DFT results

r2SCAN+U gives BaCoTeO6 in C2, monoclinic a gravimetric heat capacity at constant volume (298 K) of 0.395 J/g·K.
r²SCAN gives SbB2O4F in P32, trigonal a gravimetric heat capacity at constant volume (298 K) of 0.518 J/g·K.
r2SCAN+U predicts that Ti7O13 in P-1 has a gravimetric heat capacity at constant volume (298 K) of 0.685 J/g·K.
r²SCAN gives SrSnSiO5 in C2/c a gravimetric heat capacity at constant volume (298 K) of 0.452 J/g·K.
r2SCAN+rVV10 gives hexagonal BN a gravimetric heat capacity at constant volume (298 K) of 0.781 J/g·K.
r2SCAN+U predicts that Sr4NiO6 in R-3c, rhombohedral has a gravimetric heat capacity at constant volume (298 K) of 0.452 J/g·K.
r2SCAN+rVV10 predicts that ordered Bi2Te2.5S0.5 in Cm, monoclinic has a gravimetric heat capacity at constant volume (298 K) of 0.162 J/g·K.
r²SCAN gives ordered Sr0.5Ca0.5O in R-3m, rhombohedral a gravimetric heat capacity at constant volume (298 K) of 0.545 J/g·K.
r2SCAN+rVV10 gives Mg4MnTe4S in I-4 a gravimetric heat capacity at constant volume (298 K) of 0.335 J/g·K.
r²SCAN gives CuNb2O6 in Pbcn, orthorhombic a gravimetric heat capacity at constant volume (298 K) of 0.490 J/g·K.
r2SCAN+rVV10 predicts that CsAgBr2 in P4/nmm has a gravimetric heat capacity at constant volume (298 K) of 0.246 J/g·K.
r2SCAN+U gives Sr4Fe4O11 in Cmmm a gravimetric heat capacity at constant volume (298 K) of 0.516 J/g·K.
r2SCAN+rVV10 predicts that C12H4F6 in C2/c, monoclinic has a gravimetric heat capacity at constant volume (298 K) of 0.951 J/g·K.
r2SCAN+rVV10 gives Sc2TeSe2 in Immm a gravimetric heat capacity at constant volume (298 K) of 0.315 J/g·K.
r²SCAN gives NASICON-type BaZr4(PO4)6 a gravimetric heat capacity at constant volume (298 K) of 0.536 J/g·K.
r²SCAN gives CaMg6ZnO8 in P4/mmm, tetragonal a gravimetric heat capacity at constant volume (298 K) of 0.817 J/g·K.
r2SCAN+U+rVV10 predicts that InCrCl6 in C2, monoclinic has a gravimetric heat capacity at constant volume (298 K) of 0.483 J/g·K.
r²SCAN predicts that Al2Si2O7 in C2/c, monoclinic has a gravimetric heat capacity at constant volume (298 K) of 0.745 J/g·K.
r²SCAN predicts that SrGeF in R-3m, rhombohedral has a gravimetric heat capacity at constant volume (298 K) of 0.391 J/g·K.
r2SCAN+U predicts that LiCoF4 in P21/c, monoclinic has a gravimetric heat capacity at constant volume (298 K) of 0.869 J/g·K.
r²SCAN predicts that RbTaWO6 in Ima2, orthorhombic has a gravimetric heat capacity at constant volume (298 K) of 0.315 J/g·K.
r²SCAN gives Ag3PdF6 in P21/c, monoclinic a gravimetric heat capacity at constant volume (298 K) of 0.418 J/g·K.
r²SCAN gives CuCdGaS3 in Cm a gravimetric heat capacity at constant volume (298 K) of 0.398 J/g·K.
r2SCAN+U gives Ni2HfGeO6 in R3, rhombohedral a gravimetric heat capacity at constant volume (298 K) of 0.405 J/g·K.
r²SCAN predicts that ordered In0.5Ga0.5F3 in R-3, rhombohedral has a gravimetric heat capacity at constant volume (298 K) of 0.554 J/g·K.
r2SCAN+U gives NiAuF6 in R-3, rhombohedral a gravimetric heat capacity at constant volume (298 K) of 0.454 J/g·K.
r2SCAN+U gives ZnCo2SbO6 in P1, triclinic a gravimetric heat capacity at constant volume (298 K) of 0.478 J/g·K.
r2SCAN+U gives Ca2NiTe4O10Cl2 in P-1, triclinic a gravimetric heat capacity at constant volume (298 K) of 0.433 J/g·K.
r²SCAN predicts that Zn3Mo2O9 in P21/m has a gravimetric heat capacity at constant volume (298 K) of 0.501 J/g·K.
r²SCAN gives ordered Cd0.25Zn0.75O in Pmn21, orthorhombic a gravimetric heat capacity at constant volume (298 K) of 0.436 J/g·K.
r2SCAN+rVV10 gives Ca3SbP in Pnma, orthorhombic a gravimetric heat capacity at constant volume (298 K) of 0.429 J/g·K.
r²SCAN predicts that spinel HgAl2S4 has a gravimetric heat capacity at constant volume (298 K) of 0.401 J/g·K.